| Crystal | Symmetry | Functional | Result |
|---|---|---|---|
| RbLiSe | P4/nmm | DFT-r2SCAN | cell volume 159.7 Å³; number of formula units Z 2 |
| Mg4RuRhIrAu | P2/m | PET-OMAD-S (machine-learned potential) | cell volume (Z = 2) 240.8 Å³ |
| SnSi3O8 | C2 | DFT-PBEsol | cell volume (24 atoms) 373.5 Å³; volume per atom 15.56 Å³ |
| CaSi2 | No. 213 | DFT-r2SCAN | cell volume (12 atoms) 257.2 Å³; volume per atom 21.43 Å³ |
| Ba4Sc4As3P | No. 107 | DFT-r2SCAN | cell volume (24 atoms) 804.2 Å³ |
| luzonite AlGa3As4 | No. 215 | DFT-r2SCAN | cell volume (8 atoms) 182.2 Å³ |
| Ba3SrTa2Se9 | No. 164 | TM | cell volume 460.4 Å³; number of formula units Z 1 |
| Cr3Co | No. 223 | MS-PBEl | cell volume 88.10 Å³; number of formula units Z 2 |
| tetragonal BaO2 | I4/mmm | DFT-r2SCAN | cell volume 99.52 Å³; number of atoms in the cell 6 |
| Ga4Al4P5As3 | No. 25 | GAM | cell volume 351.0 Å³; number of formula units Z 1 |
| Y3CuAs2O2 | No. 160 | r2SCAN+rVV10 | cell volume (hexagonal axes) 439.0 Å³; number of formula units Z 3 |
| AlTe | No. 160 | r2SCAN+D3(BJ) | cell volume (hexagonal axes) 374.9 Å³; number of formula units Z 6; volume per atom 31.24 Å³ |
| CoGaGe | No. 216 | PET-OMAD-S (machine-learned potential) | cell volume (12 atoms) 173.1 Å³ |
| ScTi10Pt2B18 | No. 65 | DFT-r2SCAN | cell volume (Z = 2) 593.3 Å³; volume per atom 9.570 Å³ |
| ZnBeSe2 | No. 122 | DFT-r2SCAN | cell volume (Z = 4) 316.3 Å³; volume per atom 19.77 Å³ |
| Sr2RhPd3Sb4 | No. 115 | DFT-r2SCAN | cell volume 232.3 Å³; number of formula units Z 1 |
| WTi3Si4 | No. 25 | DFT-r2SCAN | cell volume 118.0 Å³; number of formula units Z 1; volume per atom 14.75 Å³ |
| GeGa2Te4 | No. 119 | DFT (LDA) | cell volume (14 atoms) 368.4 Å³ |
| SrIrCu2 | No. 166 | DFT-r2SCAN | cell volume (hexagonal axes, Z = 3) 239.8 Å³ |
| KAgPuBr5 | No. 15 | r2SCAN+U | cell volume (Z = 4) 1169 Å³; volume per atom 36.52 Å³ |
| Hf3ZrFe4Cu2 | No. 1 | r2SCAN+rVV10 | cell volume 149.6 Å³; number of formula units Z 1; volume per atom 14.96 Å³ |
| CsNaSn2Cl6 | R3 | DFT-r2SCAN | cell volume (hexagonal axes) 998.8 Å³; number of formula units Z 3 |
| Cu2PbPAs | P4mm | DFT-PBE | cell volume (5 atoms) 107.1 Å³; volume per atom 21.43 Å³ |
| W2Ru3Ir3 | No. 187 | MS2 | cell volume (Z = 1) 111.4 Å³ |
| Cu2AgAsS4 | C2 | PET-MAD-S 1.6 (machine-learned potential) | cell volume (16 atoms) 313.4 Å³ |
| Be2STe | No. 122 | DFT-r2SCAN | cell volume (16 atoms) 291.0 Å³; volume per atom 18.19 Å³ |
| BaPt4CdB2 | No. 121 | DFT-PBEsol | cell volume (Z = 2) 321.4 Å³ |
| Mg2Ir3Zn6 | No. 12 | r2SCAN+SOC | cell volume (22 atoms) 312.8 Å³ |
| AlBP2 | No. 38 | PBE+D3(BJ) | cell volume 437.6 Å³; number of formula units Z 6 |
| ZnTe | - | bond-order (force field) | cell volume 219.1 Å³; number of atoms in the cell 8 |
| In2SbTe | No. 123 | DFT-HSE06 | cell volume 115.0 Å³; number of formula units Z 1 |
| Rb2PaTe3O12 | R-3m | DFT-r2SCAN | cell volume (hexagonal axes) 892.6 Å³; number of atoms in the cell 54; volume per atom 16.53 Å³ |